First-principles data

r²SCAN+rVV10 with HSE06 band edges predicts that an orthorhombic PtSi(101) contact on monoclinic VS$_{4}$(11$\bar{1}$) (remark: this method failed a lab check: a barrier's change between two metals on one substrate) has an E$_{c}$ − E$_{F}$ at the interface of 0.65 eV and an E$_{F}$ − E$_{v}$ at the interface of 0.91 eV.
r²SCAN with HSE06 band edges gives the InGaP$_{2}$(110)/TiAl$_{3}$ interface (remark: this method failed its lab check) an E$_{c}$ − E$_{F}$ at the interface of 0.60 eV and an E$_{F}$ − E$_{v}$ at the interface of 1.14 eV.